DFT results

formula	symmetry	theory	remark	result
BaNbO2N	No. 99	r2SCANh	-	cell volume 72.95 Å³; number of formula units Z 1
Sc4RhCo2Cd	No. 166	PBEsol	-	volume of the unit cell (hexagonal axes, 24 atoms) 398.2 Å³
Mg4S2SeTe	No. 156	PET-MAD-S 1.6 (machine-learned potential)	-	conventional cell volume 417.3 Å³; number of formula units Z 2
Ba4Ru2SO7	No. 12	r²SCAN	-	cell volume V (Z = 2) 459.2 Å³; volume per atom 16.40 Å³
YP2	P6/mmm	MACE-MPA-0 (machine-learned potential)	-	volume of the conventional unit cell 55.72 Å³; number of formula units Z 1
Ge2TeS	No. 123	PET-MAD-S 1.6 (machine-learned potential)	-	cell volume 94.38 Å³; number of formula units Z 1; volume per atom 23.60 Å³
Cs4BaI6	No. 139	r²SCAN	-	cell volume V 1068 Å³; number of atoms in the cell 22; volume per atom 48.53 Å³
Sc8ZnC4	No. 12	r²SCAN	-	cell volume (Z = 2) 443.8 Å³; volume per atom 17.07 Å³
NdCrS3	Pnma	r²SCAN	-	volume of the conventional unit cell 384.0 Å³; number of formula units Z 4; volume per atom 19.20 Å³
Sr2ZrTiO6	No. 14	PBEsol	-	volume of the conventional unit cell 254.8 Å³; number of formula units Z 2
Mo2InC	No. 160	HSE06	-	cell volume (hexagonal axes) 171.7 Å³; number of formula units Z 3; volume per atom 14.30 Å³
CdZn2Sn	F-43m	PBEsol	-	unit cell volume (Z = 4) 317.0 Å³
MgBe2N2	No. 164	PBE	-	unit cell volume (Z = 1) 38.60 Å³
AuGe	No. 194	HSE06	-	cell volume V 78.58 Å³; number of atoms in the cell 4; volume per atom 19.65 Å³
BaLa2ZrO6	No. 146	HSE06	-	unit cell volume (hexagonal axes, Z = 3) 507.5 Å³; volume per atom 16.92 Å³
tin thiohypodiphosphate	No. 7	r2SCAN+D4	-	conventional cell volume (Z = 2) 476.6 Å³
AlB2-type titanium diboride	No. 191	r²SCAN	-	unit cell volume 25.53 Å³; number of atoms in the cell 3
tungsten triselenide	No. 204	Hartree-Fock	-	unit-cell volume 792.7 Å³; number of atoms in the cell 32
LiCuZnSiS4	P-421m	r²SCAN	-	unit cell volume 297.9 Å³; number of atoms in the cell 16; volume per atom 18.62 Å³
CaAl2Si2O7(OH)2·H2O	No. 63	AM05	-	cell volume 680.2 Å³; number of formula units Z 4; volume per atom 8.950 Å³
Sc2ZrTaReOs3	No. 25	r²SCAN	-	unit cell volume (Z = 1) 132.7 Å³
β-GaSe	P63/mmc	LDA	-	unit cell volume 188.6 Å³; number of atoms in the cell 8
beryllium hexaaluminate	No. 14	HSEsol	-	volume of the conventional unit cell 1155 Å³; number of atoms in the cell 136
Mg2PtAl6	P-3m1	r²SCAN	-	cell volume 159.6 Å³; number of atoms in the cell 9
Y3Co9Ni4B2	No. 191	PBE	-	unit cell volume 229.5 Å³; number of formula units Z 1
RbBiMnF6	No. 149	r2SCAN+U	-	cell volume V 179.0 Å³; number of formula units Z 1; volume per atom 19.89 Å³
LuRe2SiC	Cmcm	SevenNet-l3i5 (machine-learned potential)	-	cell volume V (Z = 4) 308.8 Å³
CdZnO2	No. 59	PBEsol	-	volume of the unit cell (8 atoms) 91.27 Å³
aluminum monoselenide	No. 12	rev-vdW-DF2	doubtful: two programs disagree under rev-vdW-DF2	unit cell volume (8 atoms) 209.0 Å³
NaPdZn	No. 129	r²SCAN	-	unit cell volume (78 atoms) 1689 Å³
epsilon-iron monosilicide	-	vdW-DF2	-	unit cell volume (Z = 4) 93.81 Å³
Hf2Zr2TiS10	No. 166	SevenNet-l3i5 (machine-learned potential)	-	volume of the conventional unit cell (hexagonal axes) 845.1 Å³; number of atoms in the cell 45